Calculated properties

DFT (PBEsol) predicts that ordered Ba0.5Sr1.5BiInS5 (Cm, No. 8) has a longitudinal wave speed c_L in a polycrystal of 3.928 km s⁻¹, a transverse wave speed c_T in a polycrystalline solid of 2.170 km s⁻¹ and a Debye temperature derived from elastic moduli of 246.5 K.
MACE-MPA-0+D3(BJ) (machine-learned potential) predicts that In5GaAs3PSb2 (P1, No. 1) has a longitudinal wave speed c_L in a polycrystal of 3.915 km s⁻¹, a transverse wave speed c_T in a polycrystalline solid of 1.958 km s⁻¹ and a Debye temperature derived from elastic moduli of 212.6 K.
PET-OMAD-S (machine-learned potential) predicts that intermetallic RuPt7 (Fm-3m, No. 225) has a longitudinal wave speed c_L in a polycrystal of 4.319 km s⁻¹, a transverse wave speed c_T in a polycrystalline solid of 1.954 km s⁻¹ and a Debye temperature derived from elastic moduli of 267.3 K.
HSE06 hybrid DFT gives Al3BP3Sb (Amm2, No. 38) a longitudinal wave speed c_L in a polycrystal of 7.227 km s⁻¹, a transverse wave speed c_T in a polycrystalline solid of 4.215 km s⁻¹ and a Debye temperature derived from elastic moduli of 513.1 K.
HSE06 hybrid DFT predicts that Zr3Ti3CoSeS (P-6, No. 174) has a longitudinal wave speed c_L in a polycrystal of 6.379 km s⁻¹, a transverse wave speed c_T in a polycrystalline solid of 3.679 km s⁻¹ and a Debye temperature derived from elastic moduli of 477.6 K.